Calculated properties

[r2SCAN] NbMo (Pm-3m): volume of the unit cell = 33.36 Å³, number of formula units Z = 1
[PBE] double perovskite Cs2NaYCl6: volume of the unit cell = 1292 Å³, number of formula units Z = 4